Calculated properties

Bi4SnS7 [P21/m]
functional: r²SCAN+rVV10 shifted to the HSE06 gap
computed offset of the absorption onset above the band gap: 0.52 eV
direct absorption onset at α = 10 μm⁻¹: 2.32 eV
direct-transition absorption coefficient α(589 nm): 5.2 per μm
photovoltaic efficiency limit of a 0.5 μm film from direct optical transitions: 19.6 %